{"formula": "rutile MgF₂", "case": "p-type carriers", "xc": "r²SCAN with spin–orbit coupling", "highest power factor over relaxation time (300 K) [×10¹⁰ W/(m K² s)]": 6.8, "highest power factor over relaxation time (600 K) [×10¹⁰ W/(m K² s)]": 19, "highest power factor over relaxation time (900 K) [×10¹⁰ W/(m K² s)]": 32}
{"formula": "Rb3ZnH5", "sg": "I4/mcm", "case": "electrons", "xc": "HSE06 with spin–orbit coupling", "highest power factor over relaxation time (300 K) [×10¹⁰ W/(m K² s)]": 11, "highest power factor over relaxation time (600 K) [×10¹⁰ W/(m K² s)]": 35, "highest power factor over relaxation time (900 K) [×10¹⁰ W/(m K² s)]": 60}
{"formula": "BiAsTeSe2", "sg": "R3m", "case": "holes", "xc": "HSE06 with spin–orbit coupling", "highest power factor over relaxation time (300 K) [×10¹⁰ W/(m K² s)]": 17, "highest power factor over relaxation time (600 K) [×10¹⁰ W/(m K² s)]": 42, "highest power factor over relaxation time (900 K) [×10¹⁰ W/(m K² s)]": 69}
{"formula": "Sr2HfZrO6", "sg": "Fm-3m", "case": "holes", "xc": "r²SCAN with spin–orbit coupling", "highest power factor over relaxation time (300 K) [×10¹⁰ W/(m K² s)]": 33, "highest power factor over relaxation time (600 K) [×10¹⁰ W/(m K² s)]": 68, "highest power factor over relaxation time (900 K) [×10¹⁰ W/(m K² s)]": 92}
{"formula": "ZnInGaTeSe3", "sg": "P1", "case": "holes", "xc": "HSE06 with spin–orbit coupling", "highest power factor over relaxation time (with a coefficient of at least 100 microvolt per K, 300 K) [×10¹⁰ W/(m K² s)]": 5.1}
{"formula": "orthorhombic TiGeO₄", "sg": "Cmmm", "case": "p-type carriers", "xc": "HSE06 with spin–orbit coupling", "highest power factor over relaxation time (300 K) [×10¹⁰ W/(m K² s)]": 5.5, "highest power factor over relaxation time (600 K) [×10¹⁰ W/(m K² s)]": 15, "highest power factor over relaxation time (900 K) [×10¹⁰ W/(m K² s)]": 28}
{"formula": "monoclinic Ga₂Te₂Se", "sg": "Cc", "case": "CB electrons", "xc": "HSE06 with spin–orbit coupling", "highest power factor over relaxation time (with a coefficient of at least 100 microvolt per K, 300 K) [×10¹⁰ W/(m K² s)]": 19}
{"formula": "orthorhombic SrMg₂O₃", "sg": "Immm", "case": "p-type carriers", "xc": "r²SCAN with spin–orbit coupling", "highest power factor over relaxation time (300 K) [×10¹⁰ W/(m K² s)]": 5.3, "highest power factor over relaxation time (600 K) [×10¹⁰ W/(m K² s)]": 24, "highest power factor over relaxation time (900 K) [×10¹⁰ W/(m K² s)]": 43}
{"formula": "Sr2Ge3O8", "sg": "C2/m", "case": "electrons", "xc": "HSE06 with spin–orbit coupling", "highest power factor over relaxation time (300 K) [×10¹⁰ W/(m K² s)]": 2.6, "highest power factor over relaxation time (600 K) [×10¹⁰ W/(m K² s)]": 7.2, "highest power factor over relaxation time (900 K) [×10¹⁰ W/(m K² s)]": 13}
{"formula": "BaHfS3", "sg": "Pnma", "case": "electrons", "xc": "HSE06 with spin–orbit coupling", "highest power factor over relaxation time (with a coefficient of at least 100 microvolt per K, 300 K) [×10¹⁰ W/(m K² s)]": 15}
{"formula": "ScRhTe", "sg": "F-43m", "case": "holes", "xc": "HSE06 with spin–orbit coupling", "highest power factor over relaxation time (300 K) [×10¹⁰ W/(m K² s)]": 4.9, "highest power factor over relaxation time (600 K) [×10¹⁰ W/(m K² s)]": 18, "highest power factor over relaxation time (900 K) [×10¹⁰ W/(m K² s)]": 37}
{"formula": "monoclinic Ca₃Ge₂As₄", "sg": "P2₁/c", "case": "CB electrons", "xc": "r²SCAN with spin–orbit coupling", "remark": "The undoped crystal's own electrons and holes change the coefficient by 10 μV/K or more up to 10¹⁸ per cm³ at 900 K, and the second set's often at heavier doping and lower temperature too. Those values hang on the gap, and on giving electrons and holes the same relaxation time. r2SCAN usually makes a gap too narrow. In the DFT code and without spin-orbit coupling, HSE06 gives these bands a gap of 1.22 eV", "highest power factor over relaxation time (300 K) [×10¹⁰ W/(m K² s)]": 12, "highest power factor over relaxation time (600 K) [×10¹⁰ W/(m K² s)]": 27, "highest power factor over relaxation time (900 K) [×10¹⁰ W/(m K² s)]": 39}